Computed values

crystal & symmetry & theory & remark & total spin moment [μB per formula unit] \\
\hline
AlB2-type TiB2 & P6/mmm & r2SCAN+rVV10 & - & 0.00 \\
WTc2Ga & Fm-3m & r2SCAN+rVV10 & - & 0.00 \\
Y₂Co₆Al₃B & #187 & optB88-vdW & doubtful & 0.00 \\
CsAgBr₃ & #221 & r²SCAN & - & 0.00 \\
CrN & #139 & DFT-LDA & - & 0.00 \\
HoAu₂Si₂ & #139 & GGA-PBEsol & other calculations of this phase find no net moment & 3.52 \\
YbYGa₄ & #191 & r²SCAN & - & 0.17 \\
Cs₄BaNi₃F₁₂ & #166 & PBE+U & another spin order may be lower & 6.0 \\
TaNi9Sb2 & P4/mmm & r²SCAN & the magnetic order is undecided & 0.00 \\
La₃ZnGa₂ & #164 & r²SCAN & - & 0.00 \\
CoNiPt₂ & #123 & r²SCAN & - & 3.73 \\
Ag₄GaVO₆ & #31 & r²SCAN & - & 0.00 \\
In₄Bi₃ & #220 & r2SCAN+rVV10 & - & 0.00 \\
TlCuMnS₂ & #119 & r²SCAN & - & 0.00 \\
Lu2Rh2NiGe5 & Ibam & GGA-PBE & - & 0.00 \\
W3Re4Ir & P-6m2 & r²SCAN & - & 0.00 \\